DFT results

crystal & space group & case & functional & result \\
\hline
monoclinic NaFe2VS4 & Cm & - & r²SCAN+rVV10 & energy relative to the most stable decomposition products 50 meV/atom \\
hexagonal KLi3Bi2 & P6_3/mmc & - & a learned potential, on a structure that the potential relaxed and DFT didn't & volume of the MLFF-optimized structure without DFT optimization 26.53 A^3/atom; E_f (MLIP energy and geometry, not DFT-relaxed) -0.491 eV/atom; energy relative to competing phases from a machine-learning potential, on a geometry optimized with the potential but not with DFT 71 meV/atom \\
tetragonal SrCuO2 & - & - & r2SCAN meta-GGA & maximum magnetic moment on an individual atom 0.46 μB; μ_0M_s 0.00 T; energetic preference for ferromagnetism over the lowest-lying alternative ordering -30 meV per magnetic atom \\
Ru2FeSn & Fm-3m & double counting: fixed, kelvin: 600 & PBEsol+DMFT at 600 K with a fixed double counting & magnetic-ion contribution to the states at the poorer edge of the DMFT gap (0 if there is no gap or a wide band sets it) 0.0 % \\
Cr3Se3Br2Cl & P31m & - & r²SCAN+rVV10 & ρ_calc 4.79 g cm⁻³; energy relative to the most stable decomposition products -6 meV/atom; E_coh per atom 3.65 eV/atom \\
CaI3(SCN) & P-1 & - & r²SCAN+rVV10 & mean atomic volume 31.6 A^3/atom \\
monoclinic BiSb3Se3Te3 & Cm & 2D slab, 1 layer & r²SCAN+D3(BJ) & cleaving energy 0.33 J/m2 \\
rhombohedral MoSTe & R3m & 2D slab, 4 layers & PET-OMAD-S+D3(BJ) (machine-learned potential) & cleaving energy 1.12 J/m2 \\